We ran DFT-r2SCAN on InOsRe$_2$Ta$_2$ [P$\bar{3}$m1, No. 164] and found that its net spin moment is 0.00 Bohr magnetons per atom.
When cubic MnK$_2$F$_6$ is calculated with r2SCAN+U (remark: the magnetic order is undecided), the net spin moment is 0.00 Bohr magnetons per atom.
When K2Li3IrO6 [C2/m] is calculated with DFT-r2SCAN, the net spin moment is 0.00 Bohr magnetons per atom.
We ran DFT-r2SCAN on Sr$_3$TeO$_6$ [R$\bar{3}$, No. 148] and found that its net spin moment is 0.00 Bohr magnetons per atom.
We ran DFT-r2SCAN on ZrCo2Ag [Pmma] and found that its net spin moment is 0.00 Bohr magnetons per atom.
When ZnNiCoTa [F$\bar{4}$3m, No. 216] is calculated with DFT-r2SCAN, the net spin moment is 0.50 Bohr magnetons per atom.
When ZnMnO3 [R-3] is calculated with r2SCAN+U, the net spin moment is 0.60 Bohr magnetons per atom.
We ran DFT-r2SCAN on NiV [I4$_1$/amd, No. 141] and found that its net spin moment is 0.79 Bohr magnetons per atom.